{"formula": "Ti2Ta", "sg": "Cmmm", "xc": "SevenNet-l3i5 (machine-learned potential)", "remark": "doubtful: it relaxed to a cell whose proportions differ from the given one's by over 8%", "cell volume V [Å³]": 210.4, "number of formula units Z": 4}
{"formula": "SiSn", "sg": "Pmma", "xc": "GGA-PBEsol", "conventional cell volume (4 atoms) [Å³]": 106.8, "volume per atom [Å³]": 26.69}
{"formula": "Ba3Sc2Cu2O5Se2", "sg": "I4/mmm", "xc": "SevenNet-0 (machine-learned potential)", "cell volume (28 atoms) [Å³]": 502.3}
{"formula": "PbCl2-type thorium disulphide", "xc": "HSEsol", "unit-cell volume [Å³]": 261.2, "number of atoms in the cell": 12}
{"formula": "NaMgLa2", "sg": "Pmm2", "xc": "HSE", "unit cell volume [Å³]": 135.1, "number of atoms in the cell": 4}
{"formula": "Ge9C", "sg": "I-4", "xc": "r²SCAN", "unit cell volume [Å³]": 403.1, "number of atoms in the cell": 20}
{"formula": "KTlRb2H4", "sg": "Cmmm", "xc": "LDA", "unit cell volume [Å³]": 335.2, "number of atoms in the cell": 16, "volume per atom [Å³]": 20.95}
{"formula": "Zr2Re3Os", "sg": "P63/mmc", "xc": "GGA-PBE", "volume of the conventional unit cell (Z = 2) [Å³]": 208.6}
{"formula": "K3RhClF5", "sg": "Cm", "xc": "r²SCAN", "unit cell volume [Å³]": 422.0, "number of formula units Z": 2, "volume per atom [Å³]": 21.10}
{"formula": "SnAuPd2Ag2", "sg": "P1", "xc": "r2SCAN+SOC", "unit cell volume [Å³]": 102.1, "number of atoms in the cell": 6}
{"formula": "CuSeO4 (cupric selenate)", "sg": "Cmcm", "xc": "PBE+U", "unit cell volume [Å³]": 303.1, "number of atoms in the cell": 24}
{"formula": "Cd4N", "sg": "Pm-3m", "xc": "PET-OMat-S (machine-learned potential)", "cell volume (5 atoms) [Å³]": 102.9}